r2SCAN with spin–orbit coupling gives ScAuSi in No. 187 (remark: The undoped crystal's own electrons and holes change the coefficient by 10 μV/K or more up to 10²⁰ per cm³ at 300 K, up to 10²⁰ at 600 K and up to 10²⁰ at 900 K, and the second set's often at heavier doping and lower temperature too. Those values, of which some even have their sign reversed, hang on the overlap, and on giving electrons and holes the same relaxation time. r2SCAN can close a real gap. HSE06 gives these bands no gap) a thermoelectric power of the undoped crystal parallel to the a axis at room temperature of 8 uV/K, a thermoelectric power of the undoped crystal parallel to the a axis at 600 K of 17 uV/K, a thermoelectric power of the undoped crystal parallel to the a axis at 900 K of 27 uV/K, a Seebeck tensor component S_cc at room temperature without doping of -41 uV/K, a Seebeck tensor component S_cc at 600 K without doping of -65 uV/K and a Seebeck tensor component S_cc at 900 K without doping of -63 uV/K.
DFT-r2SCAN predicts that Ag3Zn4Al4 in No. 2 has an unscreened Drude plasma energy of 7.50 eV, a lowest unscreened intraband plasma energy over electric-field directions of 6.55 eV, a lowest plasmon excitation energy of 12.68 eV, a −ε_1/ε_2 at 633 nm of 1.5, a solar absorptivity of the opaque material of 18 % and a daylight transmittance of a 10 nm film of 19 %.
DFT-r2SCAN gives Mn6RuRh in No. 123 a lightness (L*) of 80, an a* of 0.00, a b* value of 1 and a C*_ab of 1.
DFT-r2SCAN predicts that Ag3Au7Zn2 in No. 10 has an unscreened Drude plasma energy of 6.49 eV, a lowest unscreened intraband plasma energy over electric-field directions of 4.81 eV, a −ε_1/ε_2 at 633 nm of 2.1, a solar absorptivity of the opaque material of 22 %, a daylight transmittance of a 10 nm film of 41 % and a hyperbolic spectral bandwidth Δ(ħω) of 0.00 eV.